Simulation summary

When PdAsSe₄ (No. 10) is calculated with r2SCAN+rVV10, the Re εr at 633 nm wavelength is 13 and the optical dielectric constant (imaginary part, 633 nm) is 18.
We ran hybrid DFT (HSE06) on a neutral Mo vacancy in VNbMo2O10 (P4mm) (28-atom cell) and found that its DOS within ~0.4 eV of EF is 0.079 states/eV per atom, its spin polarisation near the Fermi level is -100 %, its net magnetic moment of the simulation cell (spin only) is 2 μ_B and its max. atomic spin moment ms is 0.357 μ_B.
When Ca₂(O₂)F₂ (No. 64) is calculated with DFT (r2SCAN), the ρ is 3.34 g/cm³, the energy above the lowest-energy combination of other phases is 132 meV per atom and the cohesive energy (E_coh) is 5.01 eV per atom.
We ran DFT (r2SCAN) on Pd₄Pt₄Au (No. 139) and found that its ΔHf is 0.00 eV per atom.